Simulation summary

Task: estimate the r2SCAN with HSE06 band edges result for a film of Zn on AlSb (110) (remark: this method failed a lab check: a barrier's change between two contacts on one III–V crystal; this method failed a lab check: a barrier's change between two nitrides or other such compounds on Si or Ge).
Answer: n-type Schottky barrier height 0.98 eV and p-type Schottky barrier height 0.59 eV

Task: estimate the r²SCAN result for CuScSeS in C2/m (at 300 K).
Answer: frequency below which phonons contribute 50% of κ_L in 100 nm grains 54 cm⁻¹ and frequency below which phonons contribute 90% of κ_L in 100 nm grains 129 cm⁻¹

Q: What does r²SCAN give for ZnPtF6 in P-31c?
A: The distance to the convex hull is 5 meV/atom, the E_coh per atom is 3.50 eV atom⁻¹, the crystallographic density D_x is 6.41 g cm⁻³ and the SOC-corrected formation energy is -1.971 eV atom⁻¹.
In experiments on ZnPtF6 (LiSbF6 type, R-3), the density is 6.31 g/cm³ (powder).

Q: What does r2SCAN+rVV10 give for a (10-13) slab of AsF5 (arsenic(V) fluoride) in P63/mmc?
A: The surface energy σ is 0.1 J/m².